{"formula": "TiNi4Pt5", "sg": "P4/mmm", "xc": "PBEsol", "cell volume (10 atoms) [Å³]": 132.1}
{"formula": "Ag₂Au₃In", "sg": "Pmmn, no. 59", "xc": "r²SCAN", "cell volume (12 atoms) [Å³]": 216.1}